Computed values

[r2SCAN+rVV10] NbZnLaBaO6 [P1], neutral missing O atom (VO) (site 5 of 6), 40-atom cell, from the pure elements: formation energy = 5.80 eV
[r2SCAN+U+rVV10] Cr2RbCs2Cl7 [I4/mmm]: volume = 27.7 Å³/atom
[LDA] Zr2Ca2N5 [P4/mmm]: density of states within about 0.2 eV of the Fermi level = 0.488 states/eV per atom
[r2SCAN+U] VEuF6 [R-3]: mean Bader basin volume (Eu) = 16.6 Å³, mean Bader basin volume (V) = 7.2 Å³, mean Bader basin volume (F) = 16.3 Å³
[r²SCAN] Ga5Ru4Ni [P4/mmm]: elastic constant (C11) = 302 GPa, elastic constant (C12) = 175 GPa, elastic constant (C13) = 162 GPa, elastic constant (C33) = 327 GPa, elastic constant (C44) = 108 GPa, elastic constant (C66) = 121 GPa
[GGA-PBEsol] GaMo4Te4Se4 [F-43m], +0.75% biaxial strain in the (001) plane: density of states within about 0.4 eV of the Fermi level = 0.598 states/eV per atom, energy relative to the unstrained cell = 0.375 meV/atom, mean in-plane stress, positive in tension = 0.625 GPa
[r2SCAN, from the optical spectrum] Mg4MnB10 [P6/mmm]: plasma energy of the free electrons = 5.10 eV
[BLYP] Zn5MgS4Se2 [P3m1]: electron effective mass = 0.16 m_e
[r2SCAN with HSE06 band edges] AcSF [P4/nmm], missing S atom (VS) (remark: further charges may be stable): emission width at 300 K (hole capture at charge +1) = 0.50 eV
[r²SCAN] Zn5PdY2 [Cmcm]: states at the Fermi level = 0.43 per eV per atom
[r²SCAN] Y4SiSe2S [P2/m]: resistivity times mean free path along worst axis = 26.1 ×10⁻¹⁶ Ω m²
[r2SCAN+U] NiHgNa2F7 [Imma]: sizes of spin moments (with spin-orbit coupling, Ni) = 0.91 μB
[r²SCAN] VNiAl [Cmcm]: colour CIELAB (L*) = 78, colour CIELAB (a*) = -2, colour CIELAB (b*) = 4, colour CIELAB (C*) = 4
[r²SCAN] AgPd3La3 [C2/m]: mean Bader charge (La) = 1.41 e, mean Bader charge (Pd) = -1.24 e, mean Bader charge (Ag) = -0.51 e
[r²SCAN] Be13Pr [Fm-3c]: volume = 9.9 Å³/atom
[r2SCAN+rVV10] rock-salt TbAs (100)/rhombohedral KHoS2 (10-14) stack (remark: this method failed a lab check: work of separation): work of separation = 1.32 J/m²